DFT results

[r²SCAN] Li2PbF4 (space group I422): volume per atom = 12.9 A^3/atom